Simulation summary

## SrNb7O9 (P4/mmm, No. 123), neutral missing Nb atom (VNb) (site 2 of 3), 34-atom supercell, elemental reference states
r²SCAN results
formation energy E_f: 3.08 eV

## La2CuGa4Al3 (P-4m2, No. 115), neutral missing La atom (VLa), 30-atom supercell, elemental reference states
PBEsol results
formation energy E_f: 3.73 eV

## Sr2TaO3N (Cmcm), neutral N vacancy, N-rich
r²SCAN results
formation energy E_f: 3.60 eV

## CaSeO4 (Cmce), neutral O vacancy, site 8f at 0 0.04 0.79, O-rich
r²SCAN results
formation energy E_f: 1.34 eV

## pyrite-type platinum diantimonide, neutral missing Sb atom (VSb), μ_Sb at the Sb-rich limit
r²SCAN results
formation energy E_f: 3.00 eV

## Pt2Te3 (R-3m), neutral Te vacancy, site 6c at 0 0 0.36, Te-rich
r²SCAN+rVV10 results
formation energy E_f: 2.02 eV

## Ba3Si6O12N2 (P-3, No. 147), neutral missing Ba atom (VBa), μ_Ba at the Ba-rich limit
r²SCAN results
formation energy E_f: 11.17 eV

## Nb3MoRu2 (P4/mmm, No. 123), neutral missing Ru atom (VRu), 24-atom supercell, elemental reference states
SCAN results
remark: doubtful: it includes the strain energy of another functional's geometry
formation energy E_f: 1.68 eV

## ordered Ta0.2Nb0.8W (P4/mmm, No. 123), neutral missing W atom (VW) (site 1 of 3), 40-atom supercell, elemental reference states
PBEsol results
formation energy E_f: 3.10 eV

## Sr2CaBN3 (P4/mmm), neutral N vacancy, site 1a at 0 0 0, N-rich
r²SCAN results
formation energy E_f: 2.62 eV

## Lu4Hf3O12 (P-1, No. 2), neutral missing O atom (VO), O-rich chemical potentials, position 2i, (x, y, z) = (0.17, 0.43, 0.57)
r²SCAN results
formation energy E_f: 6.79 eV

## TiRhAs (Pnma), neutral Rh vacancy, Rh-rich
r²SCAN results
formation energy E_f: 1.19 eV

## SrTiGeO5 (P21/c), neutral Ti vacancy, Ti-rich
r²SCAN results
formation energy E_f: 14.61 eV

## MgGa2 (Fd-3m), neutral Mg vacancy, 48-atom cell, Ga-rich
r²SCAN results
formation energy E_f: 0.40 eV

## Al2O3 (Pm), neutral O vacancy (site 3 of 9), 30-atom cell, Al-rich
HSE06 results
formation energy E_f: 1.50 eV

## HfSe (P63/mmc, No. 194), neutral missing Se atom (VSe), Se-rich environment, 36 atoms per supercell
r²SCAN+SOC results
remark: doubtful: it includes the strain energy of another functional's geometry
formation energy E_f: 3.95 eV

## Ag2Cu2O3 (I41/amd), neutral Ag vacancy, Ag-rich
r²SCAN results
formation energy E_f: 0.56 eV

## Hf2Pt9Ga (P4/mmm, No. 123), neutral Ga-on-Pt antisite (GaPt) (site 2 of 4), 24-atom supercell, elemental reference states
r²SCAN+D3(BJ)-ATM results
formation energy E_f: 1.06 eV

## Cs3RbAu2P2 (Pm), neutral Au-on-Cs antisite (site 1 of 3), 32-atom cell, from the pure elements
vdW-DF-cx results
remark: doubtful: it includes the strain energy of another functional's geometry
formation energy E_f: 1.40 eV

## VFePt2 (P4/mmm, No. 123), neutral missing vanadium atom (Va_V), 32-atom supercell, elemental reference states
LDA results
remark: doubtful
formation energy E_f: 1.83 eV

## YFe2Si2 (I4/mmm), neutral Si vacancy, Si-rich
r²SCAN results
formation energy E_f: 3.07 eV

## Ta4Co7Ag (R-3m, No. 166), neutral missing Ta atom (VTa) (next to 3 Ag, 9 Co and 4 Ta), 36-atom supercell, elemental reference states
r²SCAN+rVV10 results
remark: doubtful: it includes the strain energy of another functional's geometry
formation energy E_f: 2.31 eV

## Li4Ni3Sn3Nb2O16 (Cm, No. 8), neutral missing O atom (VO), μ_O at the O-rich limit
r²SCAN+U results
formation energy E_f: 3.89 eV

## Ba2Mg12Al5 (R-3m, No. 166), neutral missing Mg atom (VMg), 18h site at (0.16, 0.84, 0.18), Mg-rich conditions
r²SCAN results
formation energy E_f: 0.93 eV